First-principles data

r2SCAN with HSE06 band edges run on AgCuHgSiSe4 [#82], P on the Si site (P_Si), at the chemical potential limit most favorable to the defect finished: defect formation energy with E_F halfway between the VBM and CBM = 0.96 eV
r2SCAN with HSE06 band edges run on Ca5Ga6O14 [#36], O interstitial (O_i), at the chemical potential limit most favorable to the defect finished: defect formation energy with E_F halfway between the VBM and CBM = 2.09 eV
r2SCAN with HSE06 band edges run on α-SrCN2 [Pnma], Y on Sr's site, in the growth that favours it most (remark: further charges may be stable) finished: defect formation energy with E_F halfway between the VBM and CBM = 0.22 eV
r2SCAN+rVV10 with HSE06 band edges run on Ge2SeS [#11], As on the Ge site (As_Ge), Wyckoff 2e, fractional coordinates (0.11, 0.25, 0.37), defect formation energy minimized over allowed chemical potentials (remark: further charges may be stable) finished: defect formation energy with E_F halfway between the VBM and CBM = 1.07 eV